* BaPdSeO6 (P312): DFT (r2SCAN) average atomic basin volume of barium from Bader analysis 25.8 Å^3, average atomic basin volume of palladium from Bader analysis 11.3 Å^3, average atomic basin volume of selenium from Bader analysis 6.4 Å^3, average atomic basin volume of oxygen from Bader analysis 14.0 Å^3
* calcium silver germanide (CaAg2Ge2) (I4/mmm): DFT (r2SCAN) lowest optical-branch frequency at the BZ center (negative for an imaginary mode) 67.20 1/cm
* intermetallic Sc2HfPd3 (Cmmm): DFT (r2SCAN) size of the Hf NMR quadrupolar coupling CQ 383 MHz, highest ν_NQR(Hf) 81.3 MHz
* Au3Sn4 (C2/m), (100) surface, 11.3 Å film: HSEsol workfunction 4.40 eV
* silver titanium telluride (AgTiTe3) (P2_1/m): r²SCAN+rVV10 Ag 4d PDOS per atom integrated over occupied states 9.8, band center ε_4d − EF of occupied Ag states -4.54 eV, Ti 3d PDOS per atom integrated over occupied states 2.8, band center ε_3d − EF of occupied Ti states -2.17 eV, Te 5s PDOS per atom integrated over occupied states 1.8, band center ε_5s − EF of occupied Te states -11.11 eV
* intermetallic Mg3Pt2Ga3 (Cmcm): DFT (r2SCAN) position of the reflectivity dip 420 nm, R at the reflectance dip 47 %
* WGe (P213), -4.5% uniaxial strain along [111], other dimensions held: DFT (r2SCAN) lowest optical-branch frequency at the BZ center (negative for an imaginary mode) 92.08 1/cm
* Cs2BeGeO4 (Fddd): DFT (r2SCAN) conduction-band effective mass along a 0.40 m_0, me* along b 0.41 m_0, electron effective mass along c 0.49 m_0
* In2BiSe (I41/amd): r²SCAN+rVV10 Fermi-level density of states g(EF) in the presence of SOC 0.30 per eV per atom
* zinc titanium niobium oxide (ZnTiNb2O8) (P2): hybrid DFT (HSE06) HSE06 lattice thermal conductivity in the a direction at 300 K from the phonon BTE 3.24 W m-1 K-1, phononic thermal conductivity κph parallel to the crystallographic b axis at 300 K from the BTE at the HSE06 level 1.82 W m-1 K-1, lattice part of the thermal conductivity parallel to c at 300 K (Boltzmann transport theory, HSE06 hybrid DFT) 4.30 W m-1 K-1, cutoff MFP giving half of the total lattice thermal conductivity at 300 K by the BTE with the HSE06 hybrid functional 9.8 nm, HSE06-BTE average κ_lat at 300 K with no isotope scattering 3.13 W m-1 K-1, four-phonon scattering fraction for heat-carrying phonons at 300 K (BTE, HSE06) 13.6 %
* Sr4Sb2O9 (P2_1/c): DFT (r2SCAN) ρ 5.64 g/cm³, cohesive energy per atom 5.03 eV per atom
* InAsSe (Pnma), at 600 K: r²SCAN+rVV10 ω at 50% κph accumulation 33 1/cm, ω at 90% κph accumulation 88 1/cm
* Mo4MgGeC2 (P-6m2): DFT-PBEsol bulk resistivity at room temperature 31.8 micro-ohm cm
* Cmc2_1 ZrGeTe4(010)/Fd-3m Ge(110) heterojunction: r²SCAN+rVV10 with HSE06 band edges valence-band offset (ZrGeTe4 minus Ge) -0.473 eV, conduction-band offset (ZrGeTe4 minus Ge) -0.506 eV
* Ga2SbSe4 (P4/nnc): r²SCAN + SOC valence-band spin splitting Δv 0.00 meV, valence-band linear Rashba/Dresselhaus spin-splitting coefficient 0.00 eV Å, spin splitting of the conduction band 0.00 meV, linear spin-splitting coefficient of the conduction band 0.00 eV Å
* MgB2/diamond(110) contact: r²SCAN with HSE06 band edges (remark: this method failed its lab check) Ec − EF at the interface 4.37 eV, EF − Ev at the interface 0.93 eV